formula	space group	case	method	remark	result
iron uranate	Pca21, No. 29	-	r2SCAN+U	-	field gradient Vzz (Fe) 15.6 ×10²¹ V/m²; field gradient's asymmetry (Fe) 0.22
Fe2Mn3Pt	P-3m1	-3.6% biaxial strain in the (0001) plane, other dimensions held	DFT-PBEsol	-	net moment 1.8 μB/atom
monoclinic zinc metasilicate pyroxene	-	O monovacancy, Wyckoff position 8f (0.12, 0.09, 0.64), at the chemical potential limit most favorable to the defect	r2SCAN with HSE06 band edges	further charges may be stable; From another starting structure this defect rearranged the whole cell, so a lower form exists, its energies are upper limits, and its levels may be wrong	formation energy with Fermi level in mid gap 1.19 eV
Ga7Au4Ca3	C2/m, No. 12	-	DFT-r2SCAN	-	elastic constant (C46) -9.0 GPa
AlB2-type YB2	P6/mmm	-	DFT-r2SCAN	-	resistivity rise at 300 K 0.48 % per K; resistivity at 77 K 1.0 μΩ cm; resistivity of 8nm wire along best of three axes at 300 K 27 μΩ cm; current weighted mean free path at 300 K 9.7 nm; Drude lifetime at 300 K 12 fs; electronic thermal conductivity by Wiedemann Franz at 300 K 50 W/(m K)
ordered In0.5Ga0.25Al0.25Se	I-4, No. 82	fixed In2GaAlS4 cell	B1WC	-	calculated smallest direct gap 1.980 eV
Au2SeBr3	P-1	-	r2SCAN+rVV10	-	elastic constant (C11) 34.8 GPa; elastic constant (C12) 16.4 GPa; elastic constant (C13) 15.1 GPa; elastic constant (C22) 24.5 GPa; elastic constant (C23) 12.0 GPa; elastic constant (C33) 53.6 GPa
BaAgAuSn2	I-4m2	-	DFT-r2SCAN	-	absorption of a small sphere in water (400 to 700 nm) 16 μm²/μm³; absorption of a small sphere in water (700 to 1350 nm) 9.5 μm²/μm³
GaCd2AgS4	Pmn21, No. 31	In-on-Cd substitution, under the most favorable growth conditions for the defect	r2SCAN with HSE06 band edges	further charges may be stable	formation energy with Fermi level at valence band top (charge +1) -1.17 eV; formation energy with Fermi level at valence band top (charge 0) 1.02 eV; formation energy with Fermi level at valence band top (charge -1) 3.54 eV
KF(100)/SrTiN2(001) interface	-	-	r2SCAN+rVV10	-	work of separation 1.01 J/m²; shortest distance across 2.53 Å; interface dipole -0.98 eV
AlSrBa2Ge2	Ibam, No. 72	-	DFT-r2SCAN	-	volume 33 Å³/atom
Ti6Mn23	Fm-3m	-	DFT-r2SCAN	-	density 6.18 g/cm³; cohesive energy 3.54 eV/atom; states at Fermi level 0.94 per eV per atom
Ga4Pt6Ca	P-6m2, No. 187	-	DFT-r2SCAN	-	interband ε2 (3 eV) 13; interband ε2 (5 eV) 6.8
AlZr2Si2	P4/mbm, No. 127	-	DFT-r2SCAN	-	net moment 0.0 μB/atom
InMg5La6	Cmmm, No. 65	-	DFT-r2SCAN	-	electrons per atom (filled shells, La 5d) 2.6; band centre from the Fermi level (filled shells, La 5d) -1.14 eV; electrons per atom (filled shells, La 4f) 0.1; band centre from the Fermi level (filled shells, La 4f) -0.67 eV; electrons per atom (filled shells, In 5s) 1.2; band centre from the Fermi level (filled shells, In 5s) -5.33 eV
Ag3Hg2In3Te8	P-4	-	r2SCAN+SOC	The undoped crystal's own electrons and holes change the coefficient by 10 μV/K or more up to 10¹⁸ per cm³ at 300 K, up to 10¹⁹ at 600 K and up to 10¹⁹ at 900 K, and the second set's often at heavier doping and lower temperature too. Those values, of which some even have their sign reversed, hang on the gap, and on giving electrons and holes the same relaxation time. r2SCAN usually makes a gap too narrow. HSE06 gives these bands a gap of 0.48 eV	undoped Seebeck coefficient (a, 300 K) -160 μV/K; undoped Seebeck coefficient (a, 600 K) -102 μV/K; undoped Seebeck coefficient (a, 900 K) -87 μV/K; undoped Seebeck coefficient (c, 600 K) -101 μV/K; undoped Seebeck coefficient (c, 900 K) -89 μV/K
Au3PdLa4 (011)	Pmm2, No. 25	terminated by half a layer of Au over Au and La and, on the other side, terminated by half a layer of Au over La	DFT-r2SCAN	-	mean surface energy 1.12 J/m²; mean tensile surface stress averaged over directions 0.4 N/m
Pd2ScLi	P4/mmm, No. 123	-	DFT-r2SCAN	-	interband ε2 (3 eV) 7.5; interband ε2 (5 eV) 10
monazite-type calcium sulfate	-	-	DFT-r2SCAN	-	vibrational free energy (50 K) 91 meV/atom; vibrational free energy (100 K) 89 meV/atom; vibrational free energy (200 K) 81 meV/atom; vibrational free energy (298 K) 65 meV/atom; vibrational free energy (600 K) -12 meV/atom; vibrational free energy (1000 K) -167 meV/atom
Au9Pd2La3	Immm, No. 71	-	DFT-r2SCAN	-	electrons per atom (filled shells, Au 5d) 9.7; band centre from the Fermi level (filled shells, Au 5d) -4.63 eV
NbAgS2	P63/mmc, No. 194	-	DFT-r2SCAN	-	interband onset 0.68 eV; sunlight absorbed by an opaque piece 62 %; daylight through a 10 nm film 44 %; width of hyperbolic range 0.00 eV; mean interband ε2 from 800 to 2500 nm 7.5
AlPtMn (0001)	P63/mmc, No. 194	terminated by Mn over PtAl and, on the other side, terminated by PtAl over Mn	DFT-r2SCAN	-	mean surface energy 1.45 J/m²; mean tensile surface stress averaged over directions 1.4 N/m
AgYSe2	P212121, No. 19	Zr-on-Y substitution, under the most favorable growth conditions for the defect	r2SCAN with HSE06 band edges	-	formation energy with Fermi level at valence band top (charge +1) -0.08 eV; formation energy with Fermi level at valence band top (charge 0) 1.29 eV; formation energy with Fermi level at valence band top (charge -1) 3.20 eV
Nb3Mo	Pm-3n	(100) surface	DFT-r2SCAN	-	surface energy 2.5 J/m2
Ga(010) on C49-structured TiSi2(010)	-	-	r2SCAN+rVV10	-	work of separation 2.08 J/m²; work of adhesion (at most twice the metal's surface energy) 2.08 J/m²; contact angle 55 degrees; spacing 1.78 Å
monoclinic Al2O3(100)/tetragonal ZrO2(001) interface	-	-	r2SCAN+rVV10	-	work of separation 0.446 J/m²; shortest distance across 2.03 Å; interface dipole 0.597 eV
Ir2Sr3O8	P21/m, No. 11	-	DFT-r2SCAN	-	shear modulus 39 GPa; Young's modulus 102 GPa
In4B3P3As4	R3m, No. 160	under 4.5 GPa	DFT-PBEsol	-	density of states within about 0.4 eV of the Fermi level 0.145 states/eV per atom
Ti3AsN2	P63/mmc, No. 194	-	DFT-r2SCAN	-	unscreened plasma energy of free electrons 4.52 eV; least unscreened plasma energy over polarisations 4.26 eV; lowest plasmon 16.61 eV; plasmonic quality −ε1/ε2 at 633 nm 0.69; sunlight absorbed by an opaque piece 33 %; daylight through a 10 nm film 26 %
Y2Ba3O6	I4/mmm, No. 139	interstitial H atom	DD-RSH-CAM	-	transition level above valence band (+1/-1) 3.48 eV; transition level below conduction band (+1/-1) 1.85 eV
Ni4Ca4Si3	Cmcm, No. 63	-	DFT-r2SCAN	-	interband ε2 (0.5 eV) 25; interband ε2 (0.75 eV) 23; interband ε2 (1 eV) 20; interband ε2 (1.25 eV) 18; interband ε2 (1.5 eV) 16; interband ε2 (2 eV) 12
Al4SiC4	P63mc, No. 186	N-on-C substitution, 2b position, (x, y, z) = (1/3, 2/3, 0.98), growth chemical potentials giving the defect its lowest E_form	r2SCAN with HSE06 band edges	further charges may be stable	formation energy with Fermi level at valence band top (charge +1) -1.48 eV; formation energy with Fermi level at valence band top (charge 0) 0.43 eV